Computed values

crystal & symmetry & method & remark & energy of mixing from ZnGa2Se4 and ZnGa2S4 in the R3m structure [meV/atom] \\
\hline
Zn$_2$Ga$_4$Se$_5$S$_3$ & Pm & PET-MAD-S 1.6 (machine-learned potential) & doubtful: it includes the strain energy of another functional's geometry & 3.276 \\